Formula, Symmetry, System, Method, Result
CoK2O3, C2/m, -, DFT (r2SCAN), largest site-resolved magnetic moment 2.75 μB; saturation magnetic polarisation Js 0.00 T; energy by which FM order is favored over the best competing order -396.1 meV per magnetic atom
orthorhombic ZnCl2, -, -, the Bethe-Salpeter equation (on r²SCAN's bands), "BSE binding energy of the lowest singlet exciton 0.711 eV; first bright exciton energy above S1 0.000 meV; offset above S1 of the lowest singlet exciton that is not optically dark 0.000 meV; total oscillator strength f_tot of the first bright exciton 1.93 per nm³; oscillator strength f of the lowest-energy bright exciton, maximized over light polarization 5.8 per nm³; energy of the lowest singlet exciton relative to the lowest triplet 225.6 meV"
TlBeSb, P-6m2, -, DFT (r2SCAN), mean atomic volume 26.3 Å³/atom
BaGeP2S6, P21, -, "r²SCAN, of the electrons alone, at long wavelengths", birefringence δ 0.286; refractive index 2.325
Mo2VKO9, Cm, -, hybrid DFT (HSE06), calculated band gap 3.29 eV
TaOsLi4O7, P1, -, DFT (r2SCAN), largest site-resolved magnetic moment 1.25 μB; saturation magnetic polarisation Js 0.00 T; energy by which FM order is favored over the best competing order -15 meV per magnetic atom
perovskite CsCaH3, Pm-3m, start: r²SCAN, GW (G0W0 from r²SCAN), calculated band gap 5.90 eV
CdNa2SiO4, Pmn21, -, DFT (r2SCAN), calculated density 3.83 g/cm³; formation energy with respect to competing phases 16 meV per atom; cohesive energy 4.62 eV/atom